With HSE06+SOC, we obtain for electrons in PdRb₃H₅ [P4/mbm] a maximum PF/τ at 300 K of 21 ×10¹⁰ W/(m K² s), a maximum PF/τ at 600 K of 41 ×10¹⁰ W/(m K² s) and a maximum PF/τ at 900 K of 48 ×10¹⁰ W/(m K² s).

Calculations on Mo₃NaS₃ [P6₃/m] with DFT (r2SCAN) yield a ħω_p (intraband, unscreened) of 1.94 eV, a minimum unscreened plasma energy over polarizations of 0.04 eV, an energy of the lowest plasmon mode of 0.85 eV, an interband transition threshold of 1.92 eV, a width Δ(ħω) of the transparency band above the plasmon of 1.08 eV and a solar absorptance αs (opaque) of 63 %.

Calculations on SnBa₃O [Pm-3m] (with the lattice vectors of Sr₃SnO) with DFT (PBEsol) yield a lowest optical-branch frequency at the BZ center (negative for an imaginary mode) of 17.19 1/cm.

With GW (G₀W₀@r²SCAN), we obtain for Ga₆AsP₅ [C222] a calculated band gap of 2.2 eV.

With DFT (r2SCAN), we obtain for GaInAg₂ [R-3m] an average atomic basin volume of silver from Bader analysis of 19.3 Å^3, an average atomic basin volume of indium from Bader analysis of 20.5 Å^3 and an average atomic basin volume of gallium from Bader analysis of 16.7 Å^3.

With r²SCAN+SOC, we obtain for Au2Bi [Fd-3m] (remark: The undoped crystal's own electrons and holes change the coefficient by 10 μV/K or more up to 10²¹ per cm³ at 300 K, up to 10²¹ at 600 K and up to 10²¹ at 900 K, and the second set's often at heavier doping and lower temperature too. Those values, of which some even have their sign reversed, hang on the overlap, and on giving electrons and holes the same relaxation time. r2SCAN can close a real gap) a ni at 300 K of 1.7e+21 per cm³, a ni at 600 K of 1.7e+21 per cm³ and a ni at 900 K of 1.8e+21 per cm³.

With r²SCAN+U, we obtain for FeCuLa₂O₆ [C2/m] a Cu local moment of -0.87 Bohr magnetons and a Fe local moment of 3.75 Bohr magnetons.

With r²SCAN+rVV10, we obtain for cubic ZrB₁₂(100) on a cubic Laves phase YNi₂(100) substrate an interfacial work of separation of 5.04 J m⁻², a shortest nearest-neighbour distance across the interface of 2.00 Å and a ΔΦ (ZrB₁₂ relative to YNi₂) of 0.782 eV.

Calculations on PdMo₄V₅ [P4/mmm] with DFT (r2SCAN) yield an imaginary part of the interband dielectric function at 0.5 eV of 123, an imaginary part of the interband dielectric function at 0.75 eV of 84, an imaginary part of the interband dielectric function at 1 eV of 69, an imaginary part of the interband dielectric function at 1.25 eV of 52, an imaginary part of the interband dielectric function at 1.5 eV of 37 and an imaginary part of the interband dielectric function at 2 eV of 27.

Calculations on Bi₄Zn₂Sr₃ [C2/m] with r²SCAN+rVV10 yield a G-modulus of 20 GPa and a Young's modulus E of 52 GPa.

Calculations on SrAuGa [P-6m2] with DFT (r2SCAN) yield a bulk modulus of 54 GPa.

Calculations on Eu₂CuS₂O₁₂H₄ [P2₁/c] with r²SCAN+U yield an electric field gradient Vzz at Cu of -11.6 ×10²¹ V/m², a ηQ(Cu) of 0.09, a magnitude of the Cu quadrupole coupling constant of 61.8 MHz, a highest ν_NQR(Cu) of 31.0 MHz, an electric field gradient Vzz at S of -2.59 ×10²¹ V/m² and a ηQ(S) of 0.84.